Within PBEsol, V3CoSi4 (R3) is found to have a calculated band gap of 0.00 eV.

As measured, CeO2 (Fm-3m) has a band gap of 3.2 eV (approximate value). ceria (CeO2) (Fm-3m) was studied in HSE06, where its calculated band gap equals 3.56 eV.